DFT results

Within r²SCAN, Rh3Ru (Pm-3m) is found to have a volume-normalized absorption cross section of a small nanosphere in water (400–700 nm) of 5.9 μm²/μm³ and a volume-normalized absorption cross section of a small nanosphere in water (700–1350 nm) of 1.5 μm²/μm³.
C6H12N4O8Ge (P-1) was studied in r²SCAN+D3(BJ), where its ε(0) equals 3.3.
FeO7P2 (P-1) was studied in r²SCAN+U, where its principal EFG component Vzz at the Fe site equals -6.70 ×10²¹ V/m² and its EFG asymmetry (Fe) equals 0.55.
Within r²SCAN+rVV10, NaPH2Se2 (C2/m) is found to have an electron effective mass m* of 0.49 m_0.
Within PBEsol, BiNaO6Sc2 (R3) is found to have a lowest zone-center optical phonon frequency (negative if imaginary) of 142.6 1/cm, an average ε∞ of 5.079 and an isotropically averaged refractive index n(λ → ∞) of 2.254.
Na3Pa2Te6Th (P-1) was studied in r²SCAN+rVV10, where its volume per atom equals 31.7 Å3/atom.
Within r²SCAN+rVV10, C7H17NaO10 (P21) is found to have a stiffness matrix element C11 of 33.7 GPa, a stiffness matrix element C12 of 25.8 GPa, a stiffness matrix element C13 of 18.2 GPa, a stiffness matrix element C22 of 40.1 GPa, a stiffness matrix element C23 of 12.1 GPa and a stiffness matrix element C33 of 36.4 GPa.
Within HSE06, NbO10V3 (P-4m2) is found to have a theoretical smallest direct gap of 2.61 eV.
Within PET-OMat-S (machine-learned potential), C4NbW2Zr (C2/m) (under biaxial strain of +1.6% in the (001) plane) is found to have an E_strain of 10.14 meV atom⁻¹ and an average in-plane stress (σxx + σyy)/2 (tensile > 0) of 8.892 GPa.
Within r²SCAN, Ir4Pt (I4/m) is found to have a modulus of rigidity of 201 GPa, a Young's modulus E of 506 GPa, a Poisson coefficient of 0.26, a crystal density of 22.2 g/cc, a bulk modulus of 356 GPa and an elastic anisotropy (universal index) of 0.16.
Within Boltzmann equation in r²SCAN, ScAlO3 perovskite (Pnma) is found to have an off-diagonal share of the lattice thermal conductivity at room temperature from r2SCAN Boltzmann transport of 5.52 %, a ratio of κL in the most conductive direction to that in the least conductive at room temperature (Boltzmann transport, r²SCAN) of 1.16, a lattice contribution to the thermal conductivity along the least conducting axis at room temperature, calculated by solving the BTE with the r²SCAN functional of 10.87 W/(m K), a mean ratio of phonon line width to phonon frequency at room temperature (DFT-BTE, r2SCAN) of 1.21 % and a Tr(κL)/3 (r2SCAN, T = 300 K) of 11.74 W/(m K).
Within r²SCAN, BrGa3Ge3Na4O12 (P-43n) is found to have a modulus of rigidity of 20.5 GPa, a Young's modulus E of 54.8 GPa, a Poisson coefficient of 0.34, a crystal density of 3.40 g/cc, a bulk modulus of 56.6 GPa and an elastic anisotropy (universal index) of 0.50.
Within GLLB-SC, ordered Ge0.5Si0.5O2 (Cmmm) is found to have a theoretical minimum direct energy gap of 5.514 eV.
Ni3In2Sn (P6/mmm) was studied in PBEsol with spin–orbit coupling, where its phonon energy ħω below which 50% of the resistivity ρ(77 K) arises equals 15 meV.
Within HSE06, the Zn_i–N_O complex in ZnO (zinc monoxide) (remark: the host may rearrange around N_O(+3)) is found to have a pair binding energy (> 0 is attractive) for EF at the VBM of -1.14 eV.
Within r²SCAN, SnSr2Zn5 (Cmcm) is found to have a density of electronic states at εF of 0.61 per eV per atom.
Within MACE-MPA-0 (machine-learned potential), BaCd3Se4 (P63/mmc) is found to have a lowest zone-center optical phonon frequency (negative if imaginary) of -39.84 1/cm.
Within r²SCAN+rVV10 shifted to the HSE06 gap, Br4CsInSn (I4mm) is found to have a n(E ⊥ c) at 589 nm of 2.41 and a refractive index n in the crystallographic c direction at λ = 589 nm of 2.27.
Cr3Mg2S8Ti (R-3m) was studied in r²SCAN, where its electron effective mass m* equals 1.60 m_0.
In2LiS4 (Fd-3m) was studied in r²SCAN, where its current spin polarisation (positive for majority spin) equals -98 %, its smallest principal plasma frequency equals 1.52 eV, its highest Drude plasma frequency along any direction equals 1.52 eV, its ρλ equals 43.8 10⁻¹⁶ Ω m², its product of bulk resistivity and mean free path along the most favourable axis equals 43.8 10⁻¹⁶ Ω m² and its ρλ figure of merit along the least favorable axis equals 43.8 10⁻¹⁶ Ω m².
CaCu2Au3 (P6/mmm) was studied in r²SCAN, where its theoretical VBM–CBM gap equals 0.00 eV.
Free carriers (electrons) in Al2Ge4Sr3 (C2/m) was studied in r²SCAN with spin–orbit coupling (remark: The undoped crystal's own electrons and holes change the coefficient by 10 μV/K or more up to 10¹⁹ per cm³ at 300 K, up to 10²⁰ at 600 K and up to 10²⁰ at 900 K, and the second set's often at heavier doping and lower temperature too. Those values, of which some even have their sign reversed, hang on the overlap, and on giving electrons and holes the same relaxation time. r2SCAN can close a real gap. HSE06 gives these bands no gap), where its thermoelectric power at room temperature and a carrier density of 1e+18 cm⁻³ equals 1 μV K⁻¹, its thermoelectric power at room temperature and a carrier density of 1e+19 cm⁻³ equals -18 μV K⁻¹, its thermoelectric power at room temperature and a carrier density of 1e+20 cm⁻³ equals -56 μV K⁻¹ and its thermoelectric power at room temperature and a carrier density of 1e+21 cm⁻³ equals -49 μV K⁻¹.
Ag2LaSi2 (I4/mmm) was studied in LAK, where its electronic density of states near the Fermi level (within about 0.2 eV) equals 0.239 states/eV per atom.
orthorhombic CuO2Sr was studied in r²SCAN, where its average on-site IFC (Sr) equals 122 N/m, its average on-site IFC (Cu) equals 252 N/m and its average on-site IFC (O) equals 150 N/m.
CaLaRu2Si4 (Pm) was studied in r²SCAN, where its lanthanum 5d occupation number per atom equals 2.3, its lanthanum 5d band centre (filled states only, Fermi level at zero) equals -2.62 eV, its lanthanum 4f occupation number per atom equals 0.2, its lanthanum 4f band centre (filled states only, Fermi level at zero) equals -1.89 eV, its ruthenium 4d occupation number per atom equals 7.6 and its ruthenium 4d band centre (filled states only, Fermi level at zero) equals -2.65 eV.
Within r²SCAN, Ni70Ca15Si15 glass (remark: a learned potential made the glass) is found to have a mass per unit volume of 6.272 g/cc and a per-atom formation energy of -0.209 eV per atom.
Be3Se4Zn (P-43m) was studied in PET-MAD-S 1.6 (machine-learned potential), where its volume per atom equals 18.5 Å3/atom.
spinel CuRh2S4 was studied in vdW-DF2, where its formation energy equals -0.50 eV per atom.
Within r²SCAN+U+rVV10, Br3FeTl (Pnma) is found to have a distance between the nearest iron and bromine atoms of 2.53 angstrom and a distance between the nearest thallium and bromine atoms of 3.33 angstrom.
Within PBEsol, the point defect Zr_Hf in Al8CoHf2 (P4/mmm) (1 out of 8) is found to have a lattice parameter along the a axis of 4.070 angstrom, a length of lattice vector c of 10.66 angstrom, an average of the 12 shortest interatomic distances from the doping site of 2.878 angstrom and a volumetric strain based on volume per atom of 0.140 %.
Within r²SCAN, MnSbSe (P21/c) is found to have a magnetic moment of 1.33 μ_B/atom.
InMg3 (P63/mmc) was studied in r²SCAN, where its shortest Mg–Mg distance equals 3.14 angstrom and its distance between the nearest magnesium and indium atoms equals 3.15 angstrom.